According to r2SCAN meta-GGA, Al₂Au₂U [P4/nmm] has a maximum spin moment within an atomic sphere of 2.67 Bohr magnetons.
At the r2SCAN meta-GGA level, ZnEuSbF [P4/nmm] shows a maximum spin moment within an atomic sphere of 6.75 Bohr magnetons.
According to r2SCAN+U, Co₂SeO₃F₂ [Pnma] has a maximum spin moment within an atomic sphere of 2.63 Bohr magnetons and a total energy of the lowest non-AM ordering minus that of the lowest AM ordering of -1.8 meV per magnetic atom.
According to r2SCAN meta-GGA, Zn₂FeLa₅ [Pbam] has a maximum spin moment within an atomic sphere of 2.08 Bohr magnetons and a total energy of the lowest non-AM ordering minus that of the lowest AM ordering of -9.8 meV per magnetic atom.
At the r2SCAN meta-GGA level, ZnGdPO [R3̄m] shows a maximum spin moment within an atomic sphere of 6.85 Bohr magnetons.
According to r2SCAN meta-GGA, FeMgGe₂ [Cmcm] has a maximum spin moment within an atomic sphere of 1.60 Bohr magnetons.
At the r2SCAN meta-GGA level, Mn₄La₁₁Ge₆ [C2/m] shows a maximum spin moment within an atomic sphere of 3.81 Bohr magnetons.
At the r2SCAN+U level, Co₂MgCaF₈ [Cmmm] shows a maximum spin moment within an atomic sphere of 2.64 Bohr magnetons.
According to r2SCAN meta-GGA, W₂U₂C₃ [C2/m] has a maximum spin moment within an atomic sphere of 1.45 Bohr magnetons.
At the r2SCAN+U level, MnZnO₃ [Pnma] shows a maximum spin moment within an atomic sphere of 2.57 Bohr magnetons, a mean spin-splitting energy over the uppermost 1 eV of the occupied bands of 0.038 eV, a mean spin-splitting energy over the first 1 eV of the unoccupied bands of 0.033 eV and a total energy of the lowest non-AM ordering minus that of the lowest AM ordering of 2.9 meV per magnetic atom.
According to r2SCAN+U, Ba3CaLa2Cu6O13 [Cm] has a maximum spin moment within an atomic sphere of 0.58 Bohr magnetons, a mean spin-splitting energy over the uppermost 1 eV of the occupied bands of 0.021 eV, a mean spin-splitting energy over the first 1 eV of the unoccupied bands of 0.043 eV and a total energy of the lowest non-AM ordering minus that of the lowest AM ordering of 0.5 meV per magnetic atom.
According to r2SCAN+rVV10, USc₂Rb₂Te₆ [C2/m] has a maximum spin moment within an atomic sphere of 2.16 Bohr magnetons.
According to r2SCAN meta-GGA, Au₄Cu₅Mn [C2/m] has a maximum spin moment within an atomic sphere of 4.14 Bohr magnetons.
According to r2SCAN meta-GGA, Cr₂BaP₂ [I4/mmm] has a maximum spin moment within an atomic sphere of 2.80 Bohr magnetons.
At the r2SCAN meta-GGA level, ReCaBa₂O₆ [P1̄] shows a maximum spin moment within an atomic sphere of 0.38 Bohr magnetons.
According to r2SCAN meta-GGA, SnNi₅La [P6₃/mmc] has a maximum spin moment within an atomic sphere of 0.51 Bohr magnetons.
According to r2SCAN meta-GGA, CsIrTaO6 [Imma] has a maximum spin moment within an atomic sphere of 1.01 Bohr magnetons and a total energy of the lowest non-AM ordering minus that of the lowest AM ordering of -33 meV per magnetic atom.
At the r2SCAN meta-GGA level, Al₃Co₂Sr [Cmcm] shows a maximum spin moment within an atomic sphere of 1.34 Bohr magnetons.
According to r2SCAN meta-GGA, FeSiB [C2/m] has a maximum spin moment within an atomic sphere of 1.08 Bohr magnetons.
At the r2SCAN+rVV10 level, V2Se3 [C2/m] shows a maximum spin moment within an atomic sphere of 1.28 Bohr magnetons.
At the r2SCAN meta-GGA level, Zr3CoIr2Al3 [P-62m] shows a maximum spin moment within an atomic sphere of 0.58 Bohr magnetons.
According to r2SCAN meta-GGA, NiVZr₂ [P4/mmm] has a maximum spin moment within an atomic sphere of 2.20 Bohr magnetons.
At the r2SCAN+U level, FeMg₁₄CaO₁₆ [P4/mmm] shows a maximum spin moment within an atomic sphere of 3.45 Bohr magnetons.
At the r2SCAN meta-GGA level, SnAl₃V₁₂ [Pmmm] shows a maximum spin moment within an atomic sphere of 1.09 Bohr magnetons and a total energy of the lowest non-AM ordering minus that of the lowest AM ordering of -5.6 meV per magnetic atom.